ZrPdGe in Pnma by r2SCAN+SOC (remark: The undoped crystal's own electrons and holes change the coefficient by 10 μV/K or more up to 10²⁰ per cm³ at 300 K, up to 10²¹ at 600 K and up to 10²¹ at 900 K, and the second set's often at heavier doping and lower temperature too. Those values, of which some even have their sign reversed, hang on the overlap, and on giving electrons and holes the same relaxation time. HSE06 gives these bands no gap) → c-axis Seebeck coefficient αc (undoped, T = 300 K) -54 μV/K, c-axis Seebeck coefficient αc (undoped, T = 600 K) -46 μV/K, c-axis Seebeck coefficient αc (undoped, T = 900 K) -56 μV/K